Within r²SCAN+rVV10, C<sub>18</sub>H<sub>18</sub>Cl<sub>2</sub>N<sub>2</sub>O<sub>2</sub> [P-1, No. 2] is found to have a quadrupole coupling size (N) of 4.00 MHz, a highest NQR line (N) of 3.26 MHz, a field gradient Vzz (Cl) of 34.3 ×10²¹ V/m², a field gradient's asymmetry (Cl) of 0.07, a quadrupole coupling size (Cl) of 67.8 MHz and a highest NQR line (Cl) of 33.9 MHz.
Pd<sub>2</sub>ZnAl<sub>6</sub> [C2/m, No. 12] was studied in r2SCAN, where its quadrupole coupling size (Zn) equals 4.93 MHz and its highest NQR line (Zn) equals 1.36 MHz.
Within r2SCAN, Sr<sub>2</sub>MnZrS<sub>5</sub> [Cmc2<sub>1</sub>, No. 36] is found to have a quadrupole coupling size (Zr) of 29.2 MHz and a highest NQR line (Zr) of 8.44 MHz.
Ba<sub>2</sub>Ag<sub>3</sub>InAl<sub>4</sub> [P-4m2, No. 115] was studied in r2SCAN, where its quadrupole coupling size (In) equals 144 MHz and its highest NQR line (In) equals 24.0 MHz.
La2TiVS6 [P21/c] was studied in r2SCAN, where its quadrupole coupling size (Ti) equals 12.3 MHz, its highest NQR line (Ti) equals 2.42 MHz, its field gradient Vzz (V) equals 1.33 ×10²¹ V/m², its field gradient's asymmetry (V) equals 0.65, its quadrupole coupling size (V) equals 1.67 MHz and its highest NQR line (V) equals 0.343 MHz.